zinc-blende gallium arsenide, oxygen-copper pair (O_As–Cu_Ga) / hybrid DFT (HSE06) / total magnetic moment in charge state 0 1 Bohr magnetons / total magnetic moment in charge state -1 0 Bohr magnetons
SnSi2Ge3 [Imm2] / PET-OMAD-S (machine-learned potential) / E_f 0.04 eV atom⁻¹
tin fluoride (SnF3) [Fm-3m], hole-type charge carriers / r2SCAN with spin–orbit coupling / S at carrier concentration 1e+18 cm⁻³ and T = 900 K 777 uV/K / S at carrier concentration 1e+19 cm⁻³ and T = 900 K 578 uV/K / S at carrier concentration 1e+20 cm⁻³ and T = 900 K 380 uV/K / S at carrier concentration 1e+21 cm⁻³ and T = 900 K 178 uV/K
K4Ru2OCl10 (potassium μ-oxo-bis(pentachlororuthenate(IV))) [I4/mmm] / r2SCAN+rVV10 / E(VB) − E(VB−1) 0.00 eV
intermetallic HfAgGa2 [P4/mmm] / DFT (r2SCAN) / rigidity modulus 56.4 GPa / elastic modulus 146 GPa / Poisson's ratio 0.29 / mass per unit volume 10.3 g cm⁻³ / bulk modulus (K) 119 GPa / universal anisotropy index A^U 0.25
α-NaFeO2-type potassium bismuth sulfide, nickel at the bismuth position (Ni_Bi) / r2SCAN+rVV10 with HSE06 band edges (remark: further charges may be stable) / charge-state transition level (3+/2+) referenced to the VBM 0.31 eV / charge-state transition level (3+/2+) under the CBM 1.83 eV / charge-state transition level (2+/0) referenced to the VBM 0.63 eV / charge-state transition level (2+/0) under the CBM 1.51 eV / acceptor ionization energy (0/1-) 0.63 eV / charge-state transition level (0/1-) under the CBM 1.50 eV
SrCo2(PO4)2 [P-1], T/K = 300 / r2SCAN+U / phononic part of the thermal conductivity for heat flow along the crystallographic a axis 2.5 W/m·K / b-axis lattice thermal conductivity 2.1 W/m·K / c-axis lattice thermal conductivity 2.1 W/m·K
MgV2O4 [I41/a], at 300 K / r2SCAN+U / phonon thermal conductivity 35 W/m·K / lattice thermal conductivity κ_pure of isotopically pure material 35 W/m·K / phonon thermal conductivity κ_ph in grains of size 100 nm 15 W/m·K / phonon thermal diffusivity 12 mm²/s / constant-volume heat capacity 2.85 MJ/(m³ K) / specific-heat-weighted anharmonic phonon linewidth in percent of frequency 0.74
intermetallic Co6ZnGaSn4 [P6/mmm] / hybrid DFT (HSE06) (remark: doubtful) / lowest zone-centre optic mode frequency (negative when imaginary) -388.9 cm⁻¹
Y3Sb2Te [Immm] / r2SCAN+rVV10, with independent particles / 193 nm k value of the film 1.97 / film n at 193 nm 1.72
intermetallic VNiPt6 [P4/mmm] / DFT (r2SCAN) / maximum spin moment within an atomic sphere 1.27 Bohr magnetons
amorphous silicon-carbon-nitrogen-hydrogen (41 at.% Si, 5 at.% C, 25 at.% N and 29 at.% H, 1.886 g/cc) / r2SCAN with HSE06's shift (remark: a learned potential made the glass; this method failed a lab check: refractive index) / refractive index (633 nm) 2.372